DFT results

## P63/mmc La(0001) on P-3m1 PtSe2(0001)
r2SCAN+rVV10 results
work of separation: 2.28 J/m²
shortest distance across: 3.01 Å
contact potential: -1.58 eV

## film of Cd (0001) (P6_3/mmc) on Nb3Sn (110) (Pm-3n)
r2SCAN+rVV10 results
work of separation: 3.02 J/m²
shortest distance across: 2.90 Å
contact potential: 0.28 eV

## film of YCu5 (0001) (P6/mmm) on Cr2AlC (0001) (P6_3/mmc)
r2SCAN+rVV10 results
work of separation: 4.42 J/m²
shortest distance across: 2.50 Å
contact potential: -0.0973 eV

## film of BP (110) (F-43m) on Si3Ge (112) (P-4m2) [diamond structure (110)]
r2SCAN+rVV10 results
work of separation: 2.63 J/m²
shortest distance across: 1.98 Å
interface dipole: 0.586 eV

## P4/mbm V3B2(100) on C2/m Ni3Sn4(001)
r2SCAN+rVV10 results
work of separation: 3.68 J/m²
shortest distance across: 2.05 Å
contact potential: -0.71 eV

## film of Rb2O (111) (Fm-3m) on Sr2PdO3 (001) (Immm)
r2SCAN+rVV10 results
work of separation: 0.43 J/m²
shortest distance across: 2.73 Å
interface dipole: -0.83 eV

## film of Ho2O2Se (0001) (P-3m1) on KH (100) (Fm-3m)
r2SCAN+rVV10 results
work of separation: 0.418 J/m²
shortest distance across: 2.25 Å
interface dipole: 1.48 eV

## Pmmn RuB2(001) on P41212 TeO2(101)
r2SCAN+rVV10 results
remark: this method failed a lab check: work of separation
work of separation: 1.51 J/m²

## film of CaWO4 (112) (I4_1/a) on GaSe (0001) (P-6m2)
r2SCAN+rVV10 results
work of separation: 0.28 J/m²
shortest distance across: 2.91 Å
interface dipole: 0.03 eV

## P42/mnm GeO2(110) on Pmc21 AlInN2(010) [wurtzite (10-10)]
r2SCAN+rVV10 results
work of separation: 0.68 J/m²
shortest distance across: 2.20 Å
interface dipole: 0.30 eV

## film of La2Zr2O7 (110) (Fd-3m) on SiC (110) (F-43m)
r2SCAN+rVV10 results
work of separation: 1.40 J/m²
shortest distance across: 1.67 Å
interface dipole: -1.46 eV

## Cmce Ga(001) on Fm-3m K2PdCl6(111)
r2SCAN+rVV10 results
remark: this method failed a lab check: work of separation
work of separation: 0.82 J/m²